formula & symmetry & theory & remark & result \\
\hline
Ag$_{4}$SiO$_{4}$ & P4$_{2}$/n & HSE06+SOC & - & intrinsic S$_{aa}$(900 K) -345 μV/K; S$_{c}$ (undoped, 900 K) -385 μV/K \\
Y3In3TiS8 & R-3m & r2SCAN+SOC & The undoped crystal's own electrons and holes change the coefficient by 10 μV/K or more up to 10¹⁹ per cm³ at 300 K, up to 10¹⁹ at 600 K and up to 10²⁰ at 900 K, and the second set's often at heavier doping and lower temperature too. Those values hang on the gap, and on giving electrons and holes the same relaxation time. r2SCAN usually makes a gap too narrow. HSE06 gives these bands a gap of 0.30 eV & intrinsic S$_{aa}$(300 K) -39 μV/K; intrinsic S$_{aa}$(600 K) -21 μV/K; intrinsic S$_{aa}$(900 K) 7 μV/K; S$_{c}$ (undoped, 300 K) 148 μV/K; S$_{c}$ (undoped, 600 K) 136 μV/K; S$_{c}$ (undoped, 900 K) 123 μV/K \\
InRbTe$_{2}$ & I4/mcm & HSE06+SOC & - & intrinsic S$_{aa}$(900 K) -449 μV/K; S$_{c}$ (undoped, 900 K) -594 μV/K \\
RhAs2 & P21/c & HSE06+SOC & - & Seebeck coefficient along the maximum-conductivity direction at zero doping and T = 600 K 274 μV/K; Seebeck coefficient along the maximum-conductivity direction at zero doping and T = 900 K 163 μV/K; undoped Seebeck coefficient along the second-best conducting direction at 600 K 55 μV/K; undoped Seebeck coefficient along the second-best conducting direction at 900 K 69 μV/K; intrinsic Seebeck coefficient along the least conductive principal axis at 600 K 213 μV/K; intrinsic Seebeck coefficient along the least conductive principal axis at 900 K 197 μV/K \\
Sb$_{4}$Se$_{3}$ & R$\bar{3}$m & r2SCAN+SOC & The undoped crystal's own electrons and holes change the coefficient by 10 μV/K or more up to 10¹⁹ per cm³ at 300 K, up to 10²⁰ at 600 K and up to 10²⁰ at 900 K, and the second set's often at heavier doping and lower temperature too. Those values, of which some even have their sign reversed, hang on the gap, and on giving electrons and holes the same relaxation time. r2SCAN usually makes a gap too narrow. HSE06 gives these bands a gap of 0.04 eV & Seebeck coefficient at zero doping and T = 300 K 52 μV/K; Seebeck coefficient at zero doping and T = 600 K 20 μV/K \\
hexagonal In$_{2}$ZnS$_{4}$ & P$\bar{3}$m1 & HSE06+SOC & - & intrinsic S$_{aa}$(600 K) -671 μV/K; intrinsic S$_{aa}$(900 K) -438 μV/K \\
YBiS3 & P21/m & r2SCAN+SOC & - & Seebeck coefficient along the maximum-conductivity direction at zero doping and T = 900 K -408 μV/K; undoped Seebeck coefficient along the second-best conducting direction at 900 K 349 μV/K; intrinsic Seebeck coefficient along the least conductive principal axis at 900 K 899 μV/K \\
CdS & R3m & r2SCAN+SOC & - & intrinsic S$_{aa}$(900 K) -634 μV/K; S$_{c}$ (undoped, 900 K) -697 μV/K \\
TmP5 & P21/m & DFT-HSE06 & - & Seebeck coefficient along the maximum-conductivity direction at zero doping and T = 600 K -268 μV/K; Seebeck coefficient along the maximum-conductivity direction at zero doping and T = 900 K -225 μV/K; undoped Seebeck coefficient along the second-best conducting direction at 600 K -366 μV/K; undoped Seebeck coefficient along the second-best conducting direction at 900 K -309 μV/K; intrinsic Seebeck coefficient along the least conductive principal axis at 600 K 114 μV/K; intrinsic Seebeck coefficient along the least conductive principal axis at 900 K 12 μV/K \\
KMo3Se3 & P63/m & r2SCAN+SOC & The undoped crystal's own electrons and holes change the coefficient by 10 μV/K or more up to 10²⁰ per cm³ at 300 K, up to 10²⁰ at 600 K and up to 10²⁰ at 900 K, and the second set's often at heavier doping and lower temperature too. Those values, of which some even have their sign reversed, hang on the overlap, and on giving electrons and holes the same relaxation time. r2SCAN can close a real gap. HSE06 gives these bands no gap & intrinsic S$_{aa}$(300 K) 13 μV/K; intrinsic S$_{aa}$(600 K) -91 μV/K; intrinsic S$_{aa}$(900 K) -189 μV/K; S$_{c}$ (undoped, 300 K) -1 μV/K; S$_{c}$ (undoped, 600 K) -2 μV/K; S$_{c}$ (undoped, 900 K) -7 μV/K \\
orthorhombic Sr$_{2}$Ge & Pnma & r2SCAN+SOC & The undoped crystal's own electrons and holes change the coefficient by 10 μV/K or more up to 10¹⁸ per cm³ at 600 K and up to 10¹⁹ at 900 K, and the second set's often at heavier doping and lower temperature too. Those values, of which some even have their sign reversed, hang on the gap, and on giving electrons and holes the same relaxation time. r2SCAN usually makes a gap too narrow & intrinsic S$_{aa}$(600 K) -15 μV/K; intrinsic S$_{aa}$(900 K) -126 μV/K; Seebeck tensor component S$_{bb}$ at 600 K without doping -359 μV/K; Seebeck tensor component S$_{bb}$ at 900 K without doping -292 μV/K; S$_{c}$ (undoped, 600 K) -464 μV/K; S$_{c}$ (undoped, 900 K) -354 μV/K \\
MgCu$_{2}$GeSe$_{4}$ & I$\bar{4}$2m & HSE06+SOC & - & intrinsic S$_{aa}$(600 K) -587 μV/K; intrinsic S$_{aa}$(900 K) -348 μV/K; S$_{c}$ (undoped, 600 K) -657 μV/K; S$_{c}$ (undoped, 900 K) -390 μV/K \\
ZnCaSrSbAs & Cmc2$_{1}$ & r2SCAN+SOC & The undoped crystal's own electrons and holes change the coefficient by 10 μV/K or more up to 10¹⁸ per cm³ at 900 K, and the second set's often at heavier doping and lower temperature too. Those values hang on the gap, and on giving electrons and holes the same relaxation time. r2SCAN usually makes a gap too narrow. HSE06 gives these bands a gap of 0.83 eV & intrinsic S$_{aa}$(300 K) -180 μV/K; intrinsic S$_{aa}$(600 K) -199 μV/K; intrinsic S$_{aa}$(900 K) -179 μV/K; Seebeck tensor component S$_{bb}$ at 300 K without doping 456 μV/K; Seebeck tensor component S$_{bb}$ at 600 K without doping 286 μV/K; Seebeck tensor component S$_{bb}$ at 900 K without doping 234 μV/K \\
CdAg$_{2}$O$_{4}$ & I4$_{1}$/a & r2SCAN+SOC & The undoped crystal's own electrons and holes change the coefficient by 10 μV/K or more up to 10¹⁹ per cm³ at 900 K, and the second set's often at heavier doping and lower temperature too. Those values, of which some even have their sign reversed, hang on the gap, and on giving electrons and holes the same relaxation time. r2SCAN usually makes a gap too narrow. HSE06 gives these bands a gap of 2.15 eV; The holes are so heavy that they may hop rather than move in bands, which the calculation assumes & Seebeck coefficient at zero doping and T = 600 K -514 μV/K; Seebeck coefficient at zero doping and T = 900 K -380 μV/K \\
Ba5Ti2N6 & P-1 & r2SCAN+SOC & - & Seebeck coefficient at zero doping and T = 900 K -750 μV/K \\
Sn$_{5}$TeSe$_{4}$ & C2/m & HSE06+SOC & - & intrinsic Seebeck coefficient along the least conductive principal axis at 300 K -32 μV/K; intrinsic Seebeck coefficient along the least conductive principal axis at 600 K -3 μV/K; intrinsic Seebeck coefficient along the least conductive principal axis at 900 K -7 μV/K \\
Ag$_{2}$SiP$_{2}$ & I$\bar{4}$2d & r2SCAN+SOC & The undoped crystal's own electrons and holes change the coefficient by 10 μV/K or more up to 10¹⁸ per cm³ at 600 K and up to 10¹⁹ at 900 K, and the second set's often at heavier doping and lower temperature too. Those values, of which some even have their sign reversed, hang on the gap, and on giving electrons and holes the same relaxation time. r2SCAN usually makes a gap too narrow. HSE06 gives these bands a gap of 0.62 eV & Seebeck coefficient at zero doping and T = 300 K -132 μV/K; Seebeck coefficient at zero doping and T = 600 K -97 μV/K; Seebeck coefficient at zero doping and T = 900 K -88 μV/K \\
SnAg$_{2}$SiTe$_{4}$ & Fmm2 & HSE06+SOC & - & intrinsic S$_{aa}$(600 K) -309 μV/K; intrinsic S$_{aa}$(900 K) -216 μV/K; Seebeck tensor component S$_{bb}$ at 600 K without doping 287 μV/K; Seebeck tensor component S$_{bb}$ at 900 K without doping 182 μV/K; S$_{c}$ (undoped, 600 K) -177 μV/K; S$_{c}$ (undoped, 900 K) -136 μV/K \\
Sc$_{2}$Ca$_{2}$Si$_{2}$O & I4/mmm & r2SCAN+SOC & The undoped crystal's own electrons and holes change the coefficient by 10 μV/K or more up to 10²⁰ per cm³ at 300 K, up to 10²⁰ at 600 K and up to 10²¹ at 900 K, and the second set's often at heavier doping and lower temperature too. Those values, of which some even have their sign reversed, hang on the overlap, and on giving electrons and holes the same relaxation time. r2SCAN can close a real gap & Seebeck coefficient at zero doping and T = 300 K -20 μV/K; Seebeck coefficient at zero doping and T = 600 K -15 μV/K; Seebeck coefficient at zero doping and T = 900 K -5 μV/K \\
PdCoP & P4/nmm & r2SCAN+SOC & The undoped crystal's own electrons and holes change the coefficient by 10 μV/K or more up to 10²¹ per cm³ at 300 K, up to 10²¹ at 600 K and up to 10²¹ at 900 K, and the second set's often at heavier doping and lower temperature too. Those values, of which some even have their sign reversed, hang on the overlap, and on giving electrons and holes the same relaxation time. r2SCAN can close a real gap. HSE06 gives these bands no gap & intrinsic S$_{aa}$(300 K) -41 μV/K; intrinsic S$_{aa}$(600 K) -55 μV/K; intrinsic S$_{aa}$(900 K) -51 μV/K; S$_{c}$ (undoped, 300 K) -9 μV/K; S$_{c}$ (undoped, 600 K) -4 μV/K; S$_{c}$ (undoped, 900 K) 7 μV/K \\
hexagonal SmH$_{3}$ & P$\bar{3}$c1 & r2SCAN+SOC & The undoped crystal's own electrons and holes change the coefficient by 10 μV/K or more up to 10¹⁸ per cm³ at 300 K, up to 10¹⁹ at 600 K and up to 10¹⁹ at 900 K, and the second set's often at heavier doping and lower temperature too. Those values hang on the gap, and on giving electrons and holes the same relaxation time. r2SCAN usually makes a gap too narrow. In the DFT code and without spin-orbit coupling, HSE06 gives these bands a gap of 0.43 eV & intrinsic S$_{aa}$(300 K) 21 μV/K; intrinsic S$_{aa}$(600 K) 13 μV/K; intrinsic S$_{aa}$(900 K) 10 μV/K; S$_{c}$ (undoped, 300 K) 90 μV/K; S$_{c}$ (undoped, 600 K) 63 μV/K; S$_{c}$ (undoped, 900 K) 52 μV/K \\
Bi2ZnTiO6 & Cm & r2SCAN+SOC & - & Seebeck coefficient at zero doping and T = 900 K -276 μV/K \\
chalcopyrite CdSiAs$_{2}$ & I$\bar{4}$2d & r2SCAN+SOC & - & Seebeck coefficient at zero doping and T = 600 K -575 μV/K; Seebeck coefficient at zero doping and T = 900 K -403 μV/K \\
arsenopyrite-type CoSb$_{2}$ & - & HSE06+SOC & - & Seebeck coefficient along the maximum-conductivity direction at zero doping and T = 300 K 7 μV/K; Seebeck coefficient along the maximum-conductivity direction at zero doping and T = 600 K 9 μV/K; Seebeck coefficient along the maximum-conductivity direction at zero doping and T = 900 K 2 μV/K; undoped Seebeck coefficient along the second-best conducting direction at 300 K -14 μV/K; undoped Seebeck coefficient along the second-best conducting direction at 600 K -32 μV/K; undoped Seebeck coefficient along the second-best conducting direction at 900 K -32 μV/K \\